Hf15SiO32 (P1)
functional: r2SCAN
volume of the unit cell (48 atoms): 548.6 Å³